DFT results

Mn2CoAu (space group P4/mmm) was studied in DFT (r2SCAN), where its Co quadrupolar coupling magnitude equals 28.6 MHz and its position of the highest-frequency peak in the cobalt NQR spectrum equals 6.14 MHz.
Within r²SCAN+U, Al2La3O9Ti (space group C2/m) is found to have a Ti quadrupolar coupling magnitude of 41.0 MHz and a position of the highest-frequency peak in the titanium NQR spectrum of 8.72 MHz.
Cu2HfTe4Zn (space group P-42m) was studied in hybrid DFT (HSE06), where its calculated band gap equals 2.25 eV.
Within DFT-PBEsol, CaZn6Zr2 (space group P6/mmm) is found to have a density of states within about 0.4 eV of the Fermi energy of 0.665 states/eV per atom.
Within DFT (r2SCAN), NiPtRhRu (space group I-4m2) is found to have a plasma frequency ωp of 4.93 eV, an RMS Fermi velocity of 3.61 ×10⁵ m/s, a product of electrical resistivity ρ and carrier mean free path λ of 8.03 ×10⁻¹⁶ Ω m², a min. plasma freq. of 3.58 eV, a largest principal value of ωp of 5.48 eV and a figure of merit ρλ along the optimal transport axis of 6.74 ×10⁻¹⁶ Ω m².
Within hybrid DFT (HSE06), CaMn2(P2O7)2 (space group P1) is found to have a calculated band gap of 2.91 eV.
Within DFT (r2SCAN), La2Li2O2SeTe (space group P4mm) is found to have an electron eff. mass (ab plane) of 0.57 m_0 and an electron mass parallel to the c-axis of 0.99 m_0.
Within r²SCAN+U, CrO8P2Ra (space group C2/m) is found to have an electric field gradient Vzz at P of -2.27 ×10²¹ V/m² and a phosphorus electric field gradient (EFG) asymmetry parameter of 0.68.
Within r²SCAN+rVV10, a-(SnO₂)₀.₆₈₄(Ga₂O₃)₀.₂₆₃(Al₂O₃)₀.₀₅₃ (remark: a learned potential made the glass) is found to have a volumetric mass density of 5.955 g/cm^3, a Young's modulus of 134.353 GPa, an average cation coordination number of 5.332, a mean nearest-neighbour bond distance of 1.992 angstrom and a per-atom formation energy of -1.944 eV per atom.
MgHg2Se3 (space group Imm2) was studied in r²SCAN with spin–orbit coupling (remark: The undoped crystal's own electrons and holes change the coefficient by 10 μV/K or more up to 10¹⁸ per cm³ at 600 K and up to 10¹⁹ at 900 K, and the second set's often at heavier doping and lower temperature too. Those values, of which some even have their sign reversed, hang on the gap, and on giving electrons and holes the same relaxation time. r2SCAN usually makes a gap too narrow. HSE06 gives these bands a gap of 0.88 eV), where its intrinsic Seebeck coefficient at 300 K equals -611 μV K⁻¹, its intrinsic Seebeck coefficient at 600 K equals -306 μV K⁻¹ and its intrinsic Seebeck coefficient at 900 K equals -201 μV K⁻¹.
Within r²SCAN+rVV10, Ba3Pd2Bi4 (space group C2/m) (remark: metallic, and in good metals electrons carry most of the heat) is found to have a B/G of 2.33, a longitudinal speed of sound of 2.91 km s⁻¹, a S-wave velocity VS of 1.52 km s⁻¹, a Debye-averaged speed of sound of 1.70 km s⁻¹, a Debye temp. of 157 K and a minimum phonon thermal conductivity of 0.32 W/mK.
Fr3Hg2F7 (space group I4/mmm) was studied in hybrid DFT (HSE06), where its calculated Eg^dir equals 4.65 eV, its bandgap calculated with spin–orbit coupling (SOC) equals 2.89 eV and its calculated spin-orbit-corrected direct band-gap energy equals 4.41 eV.
Within r²SCAN+rVV10, GeAs2Te4 (space group R-3m) (+0.5% biaxial strain in the (0001) plane) is found to have a ΔE vs. the undeformed cell of 0.402 meV per atom and a half-trace of the in-plane stress tensor (compression negative) of 0.477 GPa.
As2NiZr6 (space group P-62m) was studied in DFT (r2SCAN), where its mean interband ε″ (800–2500 nm) equals 36.
Ag3SbSn (space group P21/m) was studied in DFT (r2SCAN), where its average net Bader charge per Ag atom equals -0.09 e, its average net Bader charge per Sn atom equals 0.22 e and its average net Bader charge per Sb atom equals 0.04 e.
Cu2BeGeTe4 (space group I-4) was studied in r²SCAN with spin–orbit coupling (remark: The undoped crystal's own electrons and holes change the coefficient by 10 μV/K or more up to 10¹⁹ per cm³ at 300 K, up to 10²⁰ at 600 K and up to 10²⁰ at 900 K, and the second set's often at heavier doping and lower temperature too. Those values, of which some even have their sign reversed, hang on the gap, and on giving electrons and holes the same relaxation time. r2SCAN usually makes a gap too narrow. HSE06 gives these bands a gap of 0.52 eV), where its undoped Seebeck coefficient α at 300 K (scattering rate ∝ DOS) equals -89 μV K⁻¹, its undoped Seebeck coefficient α at 600 K (scattering rate ∝ DOS) equals -56 μV K⁻¹ and its undoped Seebeck coefficient α at 900 K (scattering rate ∝ DOS) equals -30 μV K⁻¹.
AuSe2TeY4 (space group P2/m) was studied in r²SCAN+rVV10, where its formation energy per atom equals -1.63 eV per atom.
Within DFT (r2SCAN), NiRu2 (space group Cmcm) is found to have a formation energy per atom of 0.07 eV per atom.
Within r²SCAN+U, NbO6V2 (space group P1) is found to have a phonon free energy Fph(50 K) of 74 meV per atom, a phonon free energy Fph(100 K) of 73 meV per atom, a phonon free energy Fph(200 K) of 66 meV per atom, a phonon free energy Fph(298 K) of 53 meV per atom, a phonon free energy Fph(600 K) of -23 meV per atom and a phonon free energy Fph(1000 K) of -178 meV per atom.
a KLaO2(0001) (R-3m)/SrN6(001) (Fddd) junction was studied in r²SCAN+rVV10, where its separation work equals 0.164 J/m^2, its shortest interatomic distance across the interface equals 3.01 angstrom and its interface dipole equals -1.79 eV.
Within DFT (r2SCAN), BaLa2Ru (space group R3m) is found to have a magnetization of 0.004 T.
Within DFT (r2SCAN), Pt3Tl2 (space group P63/mmc) is found to have a second-order elastic constant C11 of 238 GPa, a second-order elastic constant C12 of 117 GPa, a second-order elastic constant C13 of 71.4 GPa, a second-order elastic constant C33 of 185 GPa and a second-order elastic constant C44 of 32.4 GPa.
AlPSZn (space group R3m) was studied in DFT (r2SCAN), where its slope of Eg(T) at 300 K from lattice expansion alone equals 0.03 meV/K, its ΔEg from zero-point lattice expansion equals 11 meV and its band gap shift at 300 K due to zero-point and thermal lattice expansion equals 16 meV.
Within DD-RSH-CAM, the W_Hf defect in o-HfO2 (space group Pca21) (remark: further charges may be stable) is found to have a ZPL energy for hole capture by the 0 charge state of 3.63 eV, a relaxation energy E_rel (hole capture, initial charge 0) of 1.02 eV, a mean phonon energy ħω for hole capture at q = 0 of 76 meV, a lower limit on the Huang–Rhys factor for hole capture by a center of charge 0 of 13.4, a classical nonradiative hole-trapping barrier (defect charge 0 before capture) of 1.67 eV and a vertical emission energy for radiative hole capture by the 0 state of 2.61 eV.